Computed values

Formula & Symmetry & Case & observed & Functional & Remark & Result \\
\hline
Ba3Lu2O7 & I4/mmm & - & - & r2SCAN & - & CIE L* 46; a* 24; CIELAB yellow-blue coordinate b* 44; CIELAB chroma C* 50 \\
Sc(IO$_3$)$_3$ & R$\bar{3}$, no. 148 & - & - & r2SCAN+rVV10 & - & shear modulus G 21.9 GPa; elastic modulus 56.0 GPa; negative ratio of transverse to axial strain 0.28; density 4.99 g/cm³; B 40.4 GPa; universal anisotropic index 2.0 \\
Ti$_8$AlC$_4$ & I4/m, no. 87 & - & - & r2SCAN & - & average Bader charge of Ti 1.30 e; average Bader charge of Al -1.36 e; average Bader charge of C -2.26 e \\
HfRuGa & P$\bar{6}$2m, no. 189 & - & - & r2SCAN & - & spectral position of the reflectivity minimum 520 nm; reflectivity at the dip 48 % \\
Sc$_4$NiPt$_2$Zn & R$\bar{3}$m, no. 166 & - & - & r2SCAN & - & ε″ (interband, 3 eV) 6.7; ε″ (interband, 5 eV) 12 \\
TiV$_4$Mn & C2/m, no. 12 & - & - & r2SCAN & - & average Bader charge of Ti 0.93 e; average Bader charge of V 0.01 e; average Bader charge of Mn -0.98 e \\
Ca$_2$AuCuP$_2$ & P$\bar{6}$m2, no. 187 & +0.5% biaxial strain in the (10-10) plane & - & SevenNet-0 (machine-learned potential) & - & average volume per atom 20 Å3/atom \\
Sr$_2$Hf$_7$O$_{16}$ & R$\bar{3}$, no. 148 & free carriers (electrons) & - & HSE06 + spin-orbit coupling & - & Seebeck coefficient at 900 K and a carrier concentration of 1e+18 cm⁻³ -791 uV/K; Seebeck coefficient at 900 K and a carrier concentration of 1e+19 cm⁻³ -593 uV/K; Seebeck coefficient at 900 K and a carrier concentration of 1e+20 cm⁻³ -394 uV/K; Seebeck coefficient at 900 K and a carrier concentration of 1e+21 cm⁻³ -198 uV/K \\
Li2Ni3Si & R-3m & - & - & PET-OMat-S (machine-learned potential) & without LO-TO splitting & highest phonon wavenumber at q = 0 (without LO–TO splitting) 464 1/cm \\
MnFeIrAl & F$\bar{4}$3m, no. 216 & - & - & r2SCAN + spin-orbit coupling & - & Ir orbital moment for magnetization along [110] -0.004 μB \\
V$_2$Ni$_4$Pt$_3$ & C2/m, no. 12 & - & - & r2SCAN & - & resistivity × MFP, worst axis 20.5 ×10⁻¹⁶ Ω m² \\
zinc-blende MgO & - & - & MgO (magnesia, Fm-3m): band gap 7.8 eV & HSE06 & - & computed band gap E$_g$ 5.3 eV \\
Y$_3$Rh$_4$As$_4$ & Immm, no. 71 & - & - & r2SCAN & - & Y 4d contribution to N(E$_F$) in states per eV per Y atom 0.33; Rh 4d contribution to N(E$_F$) in states per eV per Rh atom 0.50; As 4s contribution to N(E$_F$) in states per eV per As atom 0.006; As 4p contribution to N(E$_F$) in states per eV per As atom 0.24 \\
ordered CaGe$_{0.5}$Si$_{0.5}$N$_2$ & I$\bar{4}$, no. 82 & Ge vacancy defect, in equilibrium with the phases into which the crystal would decompose & - & r2SCAN with HSE06 band edges & further charges may be stable & defect formation energy at mid-gap 5.16 eV \\
Sr$_6$N$_3$Br$_2$Cl & P$\bar{3}$m1, no. 164 & - & - & r2SCAN & - & computed minimum direct band gap 2.26 eV \\
Au$_3$Sn$_2$Sb$_2$ & C2/m, no. 12 & (40$\bar{1}$) facet, top layer Sn, then Au & - & r2SCAN+rVV10 & - & outward relaxation of surface Sn atoms relative to the slab center -0.05 Å \\